{"formula": "Y5AgTe4", "sg": "I4/m", "xc": "r2SCAN+rVV10", "Drude plasma frequency [eV]": 2.03, "rms electron group velocity at EF [×10⁵ m/s]": 3.76, "ρ0λ product [×10⁻¹⁶ Ω m²]": 46.9, "min. plasma freq. [eV]": 1.52, "ωp,max [eV]": 2.24, "resistivity–mean free path product along the best axis [×10⁻¹⁶ Ω m²]": 39.8}
{"formula": "Ni2Pd8Al", "sg": "C2/m", "xc": "r2SCAN+SOC", "Ni orbital magnetic moment (spin quantization axis along b) [μB]": 0.072}
{"formula": "FePt2Zn", "sg": "Pmmm", "xc": "DFT (r2SCAN)", "remark": "metallic, and in good metals electrons carry most of the heat", "ratio of bulk to shear moduli (K/G)": 2.47, "longitudinal speed of sound [km/s]": 4.61, "sound velocity vT (shear mode) [km/s]": 2.36, "mean sound speed [km/s]": 2.65, "Debye temp. [K]": 326, "minimal lattice thermal conductivity (k_min) [W/(m K)]": 0.89}
{"formula": "ordered TiFeRuGa0.5Al0.5", "sg": "P-4m2", "xc": "DFT (r2SCAN)", "avg. Bader vol. (Ti) [Å3]": 9.2, "avg. Bader vol. (Fe) [Å3]": 14.2, "avg. Bader vol. (Ru) [Å3]": 20.5, "avg. Bader vol. (Ga) [Å3]": 13.0, "avg. Bader vol. (Al) [Å3]": 6.3}
{"formula": "LaCeSi", "sg": "I4/mmm", "xc": "DFT (r2SCAN)", "net magnetization [Bohr magnetons per atom]": 0.44}
{"formula": "HfVTe4", "sg": "P2/m", "xc": "r2SCAN+rVV10", "zz component of the Hf electric-field-gradient tensor in its principal axis system [×10²¹ V/m²]": -13.9, "Hf quadrupolar asymmetry parameter ηQ": 0.37, "size of the Hf NMR quadrupolar coupling CQ [MHz]": 1132, "highest-frequency Hf NQR line [MHz]": 239, "zz component of the V electric-field-gradient tensor in its principal axis system [×10²¹ V/m²]": 3.32, "V quadrupolar asymmetry parameter ηQ": 0.81}
{"formula": "ordered Ta0.125Nb0.875", "sg": "I4/mmm", "xc": "DFT (r2SCAN)", "remark": "metallic, and in good metals electrons carry most of the heat", "electronic thermal conductivity at 300 K from the Wiedemann–Franz law (PBEsol) [W/(m K)]": 38, "ratio of bulk to shear moduli (K/G)": 6.01, "longitudinal speed of sound [km/s]": 4.77, "sound velocity vT (shear mode) [km/s]": 1.76, "mean sound speed [km/s]": 2.00, "Debye temp. [K]": 227, "minimal lattice thermal conductivity (k_min) [W/(m K)]": 0.67}
{"formula": "Li2NiRh5B2", "sg": "P4/mbm", "case": "(100) surface", "xc": "DFT (r2SCAN)", "surface energy σ [J/m2]": 1.79}
{"formula": "CuAm3GeS7", "sg": "P6_3", "xc": "DFT (r2SCAN)", "shortest Ge–S bond length [Å]": 2.18, "shortest Cu–S bond length [Å]": 2.22, "shortest Am–S bond length [Å]": 2.80}
{"formula": "ZrCr2 on c-BN (001)", "xc": "r2SCAN with HSE06 band edges", "remark": "this method failed its lab check", "n-type SBH [eV]": 3.28, "p-type SBH [eV]": 2.50}
{"formula": "AgSnO(PO4)", "sg": "C2/c", "case": "Sb at the Sn position (Sb_{Sn})", "xc": "hybrid DFT (HSE06)", "(+/−) CTL above the VBM [eV]": 2.44, "(+/−) CTL below the CBM [eV]": 0.76}
{"formula": "YInGeS4", "sg": "P2_1", "xc": "r2SCAN+rVV10 and r2SCAN", "remark": "signs depend on the cell's orientation", "piezoelectric polarisation per unit strain, e14 [C/m²]": 0.14, "piezoelectric polarisation per unit strain, e16 [C/m²]": 0.12, "piezoelectric polarisation per unit strain, e21 [C/m²]": -0.18, "piezoelectric polarisation per unit strain, e22 [C/m²]": -0.67, "piezoelectric polarisation per unit strain, e23 [C/m²]": -0.26, "piezoelectric polarisation per unit strain, e25 [C/m²]": 0.15}
{"formula": "AgInSeS", "sg": "I212121", "xc": "DD-r2SCANH with spin-orbit coupling", "calculated electronic band gap [eV]": 1.41}
{"formula": "ErO(OH)", "sg": "P21/m", "case": "(100) surface, ending in H over 2 O", "xc": "DFT (r2SCAN)", "Δz of surface H (positive away from the slab center) [Å]": -0.04}
{"formula": "C6H6Br3N", "sg": "P2_1/m", "xc": "r2SCAN+rVV10", "isochoric specific heat capacity (298 K) [kJ/(kg K)]": 0.536}
{"formula": "Y2Te7", "sg": "Cmcm", "xc": "rev-vdW-DF2", "ΔHf [eV/atom]": -0.83}